sodium strontium orthoborate [P21/c]
functional: DFT (r2SCAN)
ratio of bulk to shear moduli (K/G): 1.99
longitudinal wave speed c_L: 5.89 km/s
transverse sound velocity: 3.23 km/s
average sound velocity: 3.60 km/s
Debye temperature: 467 K
minimum phonon thermal conductivity: 1.3 W/mK

FeTiV4O12 [C2]
functional: r2SCAN+U
ratio of bulk to shear moduli (K/G): 1.58
longitudinal wave speed c_L: 5.43 km/s
transverse sound velocity: 3.18 km/s
average sound velocity: 3.53 km/s
Debye temperature: 440 K
minimum phonon thermal conductivity: 1.1 W/mK

SrMg3Zn2 [P6/mmm]
functional: DFT (r2SCAN)
remark: metallic, and in good metals electrons carry most of the heat
ratio of bulk to shear moduli (K/G): 1.69
longitudinal wave speed c_L: 4.58 km/s
transverse sound velocity: 2.64 km/s
average sound velocity: 2.93 km/s
Debye temperature: 304 K
minimum phonon thermal conductivity: 0.67 W/mK

Zr3CoIn [C2/m]
functional: DFT (r2SCAN)
remark: metallic, and in good metals electrons carry most of the heat
ratio of bulk to shear moduli (K/G): 2.75
longitudinal wave speed c_L: 4.54 km/s
transverse sound velocity: 2.25 km/s
average sound velocity: 2.52 km/s
Debye temperature: 275 K
minimum phonon thermal conductivity: 0.67 W/mK

Ta5Nb4Rh [P4/mmm]
functional: DFT (r2SCAN)
remark: metallic, and in good metals electrons carry most of the heat
ratio of bulk to shear moduli (K/G): 3.92
longitudinal wave speed c_L: 4.55 km/s
transverse sound velocity: 1.98 km/s
average sound velocity: 2.24 km/s
Debye temperature: 257 K
minimum phonon thermal conductivity: 0.70 W/mK

AgNb3S6 [P63/mcm]
functional: DFT (r2SCAN)
remark: metallic, and in good metals electrons carry most of the heat
ratio of bulk to shear moduli (K/G): 2.25
longitudinal wave speed c_L: 4.53 km/s
transverse sound velocity: 2.40 km/s
average sound velocity: 2.68 km/s
Debye temperature: 294 K
minimum phonon thermal conductivity: 0.71 W/mK

Ba2ThS6 [P42/nmc]
functional: r2SCAN+rVV10
ratio of bulk to shear moduli (K/G): 4.33
longitudinal wave speed c_L: 3.78 km/s
transverse sound velocity: 1.59 km/s
average sound velocity: 1.80 km/s
Debye temperature: 179 K
minimum phonon thermal conductivity: 0.43 W/mK

BaAgSeF [P4/nmm]
functional: DFT (r2SCAN)
ratio of bulk to shear moduli (K/G): 2.19
longitudinal wave speed c_L: 3.66 km/s
transverse sound velocity: 1.95 km/s
average sound velocity: 2.18 km/s
Debye temperature: 230 K
minimum phonon thermal conductivity: 0.53 W/mK